Simulation summary

When YAuTe2 in P3m1 is calculated with r²SCAN, the unit cell volume is 123.6 Å³ and the number of formula units Z is 1.
We ran rev-vdW-DF2 on SnMgO2 in Imma and found that its unit cell volume is 271.0 Å³ and its number of formula units Z is 4.
We ran HSE on Na2MgH4 in I4/mmm and found that its unit cell volume is 172.2 Å³ and its number of formula units Z is 2.
We ran r²SCAN on CaFeSb2 in P4/nmm and found that its unit cell volume (Z = 2) is 197.2 Å³.
We ran r²SCAN on Ba2CaSeO6 in Fm-3m and found that its unit cell volume is 552.0 Å³ and its number of atoms in the cell is 40.
When N3Sc4 in C2/m, #12 is calculated with r²SCAN, the unit cell volume is 185.4 Å³ and the number of formula units Z is 2.
When Cu24Mo4RhSe32Ti3 in I-42m, #121 is calculated with r²SCAN, the unit cell volume is 2828 Å³ and the number of atoms in the cell is 128.
When Mg2Sr3Zn7 in C2/m, #12 is calculated with GGA-PBEsol, the unit cell volume is 506.2 Å³ and the number of atoms in the cell is 24.